* Al(OH)₂Cl·2H₂O (C2/c): r2SCAN+rVV10 vibrational free energy (50 K) 191 meV/atom, vibrational free energy (100 K) 190 meV/atom, vibrational free energy (200 K) 183 meV/atom, vibrational free energy (298 K) 172 meV/atom, vibrational free energy (600 K) 113 meV/atom, vibrational free energy (1000 K) -9 meV/atom
* SrGaSbO (P63mc): r2SCAN vibrational free energy (50 K) 36 meV/atom, vibrational free energy (100 K) 31 meV/atom, vibrational free energy (200 K) 12 meV/atom, vibrational free energy (298 K) -17 meV/atom, vibrational free energy (600 K) -150 meV/atom, vibrational free energy (1000 K) -384 meV/atom
* BaBiF7 (Pa-3): r2SCAN vibrational free energy (50 K) 47 meV/atom, vibrational free energy (100 K) 44 meV/atom, vibrational free energy (200 K) 29 meV/atom, vibrational free energy (298 K) 5 meV/atom, vibrational free energy (600 K) -109 meV/atom, vibrational free energy (1000 K) -317 meV/atom
* CeNaSe₂ (R-3m): r2SCAN+rVV10 vibrational free energy (50 K) 22 meV/atom, vibrational free energy (100 K) 17 meV/atom, vibrational free energy (200 K) -7 meV/atom, vibrational free energy (298 K) -42 meV/atom, vibrational free energy (600 K) -195 meV/atom, vibrational free energy (1000 K) -459 meV/atom